According to DFT-PBEsol, LiCdGa in Pnma has a volume of the unit cell of 205.9 Å³, a number of formula units Z of 4 and a volume per atom of 17.16 Å³.

At the r2SCAN+D4 level, Rb2TeO2F4 in I4/m shows a volume of the unit cell of 335.4 Å³ and a number of formula units Z of 2.

According to DFT-PBEsol, Y3IrCuNiAl3 in P-62m has a volume of the unit cell (18 atoms) of 332.8 Å³.

According to DFT-PBEsol, Hf2ZrSe4 in P1 has a volume of the unit cell (7 atoms) of 149.7 Å³ and a volume per atom of 21.38 Å³.

At the DFT-r2SCAN level, Ba2Bi2O5 in P21/c shows a volume of the unit cell (Z = 2) of 339.3 Å³.

At the DFT-HSE06 level, BaInGeH in P3m1 shows a volume of the unit cell of 95.36 Å³ and a number of formula units Z of 1.

At the PET-OMAD-S (machine-learned potential) level, GaAlN2 in R3m shows a volume of the unit cell (hexagonal axes, 12 atoms) of 131.2 Å³ and a volume per atom of 10.94 Å³.

According to r2SCAN+rVV10, K3USn2Te6 in C2/m has a volume of the unit cell of 862.6 Å³, a number of atoms in the cell of 24 and a volume per atom of 35.94 Å³.

According to DFT-PBE, KYHf2O6 in Amm2 has a volume of the unit cell (20 atoms) of 280.3 Å³.

At the r2SCAN+rVV10 level, NbCuAu3As3 in C2/m shows a volume of the unit cell (160 atoms) of 2824 Å³.

According to MACE-MPA-0 (machine-learned potential), WGeO4 in P-421m has a volume of the unit cell of 132.4 Å³ and a number of formula units Z of 2.

At the DFT-r2SCAN level, MgCuLa in P-62m shows a volume of the unit cell of 222.8 Å³, a number of formula units Z of 3 and a volume per atom of 24.76 Å³.